{"compound": "TiNi4Au", "space_group": "F-43m", "system": "neutral Ni vacancy, 24-atom cell", "method": "DFT (r2SCAN)", "remark": "doubtful: a label or description may not fit the structure that was computed", "average outward breathing displacement of the defect's nearest neighbours [angstrom]": -0.060}
{"compound": "monoclinic Pb4 Se1 Te3", "space_group": "Pm", "method": "DFT (r2SCAN)", "unit-cell parameter a [angstrom]": 7.744, "b [angstrom]": 4.471, "unit-cell parameter c [angstrom]": 8.042}
{"compound": "monoclinic C₅H₄BrCl₂CuN", "space_group": "C2/c", "method": "r2SCAN+rVV10", "elastic modulus c46 [GPa]": 1.0}
{"compound": "monoclinic Ag2 F8 Rh1 Sr1", "space_group": "P2/m", "method": "DFT (r2SCAN)", "Ag 4d orbital occupancy per atom": 9.7, "occupied Ag 4d band centre relative to EF [eV]": -1.60, "Rh 4d orbital occupancy per atom": 6.9, "occupied Rh 4d band centre relative to EF [eV]": -2.53, "F 2p orbital occupancy per atom": 5.6, "occupied F 2p band centre relative to EF [eV]": -4.17}
{"compound": "monoclinic Br1 H1 K2 O1", "space_group": "P2₁/m", "system": "missing O atom, under the most favorable growth conditions for the defect", "method": "r2SCAN with HSE06 band edges", "remark": "further charges may be stable", "formation energy (charge +2, Fermi level at VBM) [eV]": -2.94, "formation energy (charge +1, Fermi level at VBM) [eV]": -0.76, "formation energy (charge 0, Fermi level at VBM) [eV]": 0.35}
{"compound": "monoclinic Ho1 K2 Sm1 Te4", "space_group": "P2/m", "method": "r2SCAN+rVV10", "electron effective mass me* along the b direction [m₀]": 0.42, "effective electron mass in the a direction [m₀]": 0.45, "me* (⊥ ab) [m₀]": 0.77}
{"compound": "rhombohedral vanadium(IV) selenide", "space_group": "R3m", "system": "using the TaSe₂ cell parameters", "method": "PBEsol+DMFT", "maximum long-time d-shell magnetic moment in the paramagnetic phase [Bohr magnetons]": 0.721, "maximum short-time (τ = 0) d-shell moment [Bohr magnetons]": 1.958, "quasiparticle mass enhancement": 1.727}
{"compound": "La2MgZn16", "space_group": "R3m", "method": "DFT (r2SCAN)", "enthalpy of formation [eV atom⁻¹]": -0.30}
{"compound": "tetragonal Co2 Ga1 Mn1 N1", "space_group": "P4/mmm", "method": "DFT (r2SCAN)", "average Bader volume per Mn atom [Å3]": 10.1, "average Bader volume per Co atom [Å3]": 11.0, "average Bader volume per Ga atom [Å3]": 14.4, "average Bader volume per N atom [Å3]": 8.1}
{"compound": "monoclinic Cs1 F2 Nb1 O2", "space_group": "Pc", "method": "DFT (r2SCAN)", "hydrostatic piezoelectric coefficient dh [pC/N]": 18.9, "max. piezoelectric shear coefficient d_shear [pC/N]": 239.0, "max. thickness-shear k² [%]": 80.0}
{"compound": "B2Ga2Al3P7", "space_group": "R3m", "method": "PET-OMat-S (machine-learned potential)", "wavenumber of the lowest-lying optical phonon at the Brillouin zone centre (negative if imaginary) [1/cm]": 51.60}
{"compound": "cubic Fe1 Ir1 Rh6", "space_group": "Fm3̄m", "method": "DFT (r2SCAN)", "reflectivity (450 nm) [%]": 78, "reflectivity (550 nm) [%]": 79, "reflectivity (633 nm) [%]": 80, "reflectivity (650 nm) [%]": 80}